{"compound": "Al2Ni3AuTi2", "space_group": "P-4m2", "method": "GGA-PBEsol", "volume of the conventional unit cell (Z = 1) [Å³]": 106.9}
{"compound": "Pb3SnS3Se", "space_group": "R3m", "method": "rSCAN", "unit cell volume (hexagonal axes) [Å³]": 637.7, "number of formula units Z": 3}
{"compound": "Ti2Hf2CN3", "space_group": "Pmmm", "method": "OFR2", "unit cell volume (Z = 1) [Å³]": 85.66, "volume per atom [Å³]": 10.71}
{"compound": "BiInPd2", "space_group": "P4/mmm", "method": "r²SCAN", "unit-cell volume [Å³]": 78.08, "number of formula units Z": 1}
{"compound": "AlNb", "space_group": "Fd-3m", "method": "GGA-PBE", "unit-cell volume [Å³]": 269.6, "number of atoms in the cell": 16}
{"compound": "Sc2GeO5", "space_group": "Pnma", "method": "HSE", "unit cell volume [Å³]": 343.7, "number of atoms in the cell": 32}
{"compound": "K2Te", "space_group": "Fm-3m", "method": "revPBE", "volume of the unit cell (Z = 4) [Å³]": 588.8}
{"compound": "MnNiGa", "space_group": "P63/mmc", "method": "r²SCAN", "unit cell volume [Å³]": 77.80, "number of atoms in the cell": 6, "volume per atom [Å³]": 12.97}